crystal  space group  system  method  remark  electronic specific heat coefficient [mJ/(mol K²)]
tetragonal IrPd2  #139  12 GPa  PBEsol+DMFT  -  10.407
orthorhombic PtNi7B4  #35  -  PBEsol+DMFT  -  22.20
PdNi5  P-3m1  -  PBEsol+DMFT  -  152.58
AgNi4Sn  F-43m  -  PBEsol+DMFT  -  26.694
tetragonal Hf4CoMg  #123  -  PBEsol+DMFT  -  16.062
Cd2InVAs4  I-4  +0.75% biaxial strain in the (001) plane  PBEsol+DMFT  -  1.392
SnMoS2Se2  Pm  -  PBEsol+DMFT  -  2.454
monoclinic TiHfTaGe6  #3  4.5 GPa  PBEsol+DMFT  -  6.300
CaTi2Pt2  I4/mmm  on the lattice of CaZr2Pt2  PBEsol+DMFT  -  9.450
tetragonal Zr2TiCu  #123  -  PBEsol+DMFT  -  7.732
hexagonal Dy3PdIn5  #189  -  PBEsol+DMFT  -  7.884
rhombohedral Co2Ni2Cu3  #166  -  PBEsol+DMFT  -  106.68
tetragonal TaTiMoPt  #139  -  PBEsol+DMFT  -  6.952
orthorhombic FePbSi  #46  -  PBEsol+DMFT  not the ground state  32.55
tetragonal CrRhNi2  #119  -  PBEsol+DMFT  -  26.656
tetragonal Cu4Ni  #87  -  PBEsol+DMFT  -  6.515
orthorhombic Ti2ZrMoC4  #47  -  PBEsol+DMFT  -  8.152
orthorhombic PtNi7  #65  +0.8% isotropic strain within the (001) plane  PBEsol+DMFT  -  125.44
Fe3CoN4  P-43m  +1% biaxial strain in the (001) plane  PBEsol+DMFT  -  13.880
rhombohedral Pd5Ge  #155  in the unit cell of Pd5Sn  PBEsol+DMFT  -  7.386
orthorhombic Pd2PtAgO6  #65  -  PBEsol+DMFT  -  13.20
tetragonal Hf2NbSi  #123  in the unit cell of Hf2NbGa  PBEsol+DMFT  -  8.620
tetragonal Ti2Mn2Ir2GaAl  #115  -  PBEsol+DMFT  -  46.816
orthorhombic HfW2TiO8  #44  -  PBEsol+DMFT  -  10.99
monoclinic PtV2Se6  #12  -  PBEsol+DMFT  -  35.406
trigonal TiPtS3Se  #156  -  PBEsol+DMFT  -  19.236
monoclinic Co2Pt3Ni2  #8  -  PBEsol+DMFT  -  134.12
tetragonal Y4Co4InGa  #83  -  PBEsol+DMFT  -  33.20
cubic TaMoW2  #225  in the unit cell of TaNbW2  PBEsol+DMFT  -  4.552
tetragonal Ta2MnFe  #123  -  PBEsol+DMFT  -  16.760
tetragonal MoAl4  #87  (110) face, 9.3 Å thick layer  PBEsol+DMFT  -  9.060
VZrCN  I41md  on the lattice of VNbCN  PBEsol+DMFT  -  7.376